Computed values

r²SCAN + SOC predicts that electrons in HgCd3Te4 (P-43m) (remark: The undoped crystal's own electrons and holes change the coefficient by 10 μV/K or more up to 10¹⁸ per cm³ at 900 K, and the second set's often at heavier doping and lower temperature too. Those values hang on the gap, and on giving electrons and holes the same relaxation time. r2SCAN usually makes a gap too narrow. HSE06 gives these bands a gap of 0.82 eV) has a Seebeck coefficient (1e+18 cm⁻³ doping, 300 K) of -148 μV K⁻¹ and a Seebeck coefficient (1e+19 cm⁻³ doping, 300 K) of -49 μV K⁻¹.
r²SCAN + SOC predicts that n-type carriers in glaserite-type K3O8V2Y has a Seebeck coefficient (1e+18 cm⁻³ doping, 300 K) of -619 μV K⁻¹, a Seebeck coefficient (1e+19 cm⁻³ doping, 300 K) of -422 μV K⁻¹, a Seebeck coefficient (1e+20 cm⁻³ doping, 300 K) of -234 μV K⁻¹ and a Seebeck coefficient (1e+21 cm⁻³ doping, 300 K) of -86 μV K⁻¹.